Calculated properties

formula; space group; case; functional; remark; result
HfS2I2; C2/m, no. 12; -; r2SCAN+rVV10; -; "E_exf 11.9 meV/Å²; E_exfol/atom 53 meV per atom; exfoliation energy E_exf referenced to a more stable stacking sequence 12.6 meV/Å²; monolayer ionization energy 6.30 eV"
CaNi4C; P6/mmm, no. 191; -; DFT (r2SCAN); -; cell volume per atom 12 Å3/atom
Ru9Al; P-6m2, no. 187; -; DFT (PBEsol); -; cell volume per atom 13 Å3/atom
CrOBrCl3; P1; -; r2SCAN+rVV10; -; "theoretical density 3.313 g/cc; average nearest-neighbor distance ⟨dNN⟩ 2.031 Å; a-axis length 6.060 Å; b lattice parameter 6.267 Å; c lattice constant 7.680 Å; mean first-shell distance at the Cr site 1.585 Å"
ScNb2Al; P4/mmm, no. 123; Ti_Sc defect, 1 out of 8; BEEF-vdW; doubtful: it includes the strain energy of another functional's geometry; substitutional energy -0.2 eV
Cs3AgCo2Br8; P-3m1; -; r2SCAN+U+rVV10; -; total magnetic moment per atom 0.0 μB/atom
NiRe2O8; C2/m; -; hybrid DFT (HSE06); -; calculated electronic band gap 4.7 eV
CrAu2Ni; I-4m2, no. 119; fixed CrPt2Ni cell; TASK; -; total magnetic moment per atom 0.0 μB/atom
LaYRh4In2; P-6m2; -; DFT (r2SCAN); -; "real part of the relative permittivity at 633 nm -5.2; ε″(633 nm) 22"
La3RhAl3Sn2; P-62m, no. 189; -; DFT (PBEsol); -; "density of states N(E) averaged over approximately EF ± 0.2 eV 0.392 states/eV per atom; Voigt–Reuss–Hill shear modulus 45.45 GPa; modulus of elasticity (Hill average) 113.4 GPa; single-crystal elastic constant C11 111.6 GPa; single-crystal elastic constant C12 44.17 GPa; single-crystal elastic constant C13 57.20 GPa"
Fe2NiPt3; Cmmm; -; DFT (PBEsol); -; "spin-resolved e-ph coupling parameter λ (minority spin) 0.63; spin-resolved λtr for the minority channel 0.59"
P-4m2 Si3Ge(110) [diamond structure (100)]/I-42d ZnGeAs2(100), coincidence cell 3; -; -; r2SCAN+rVV10; -; d_min across the interface 2.33 Å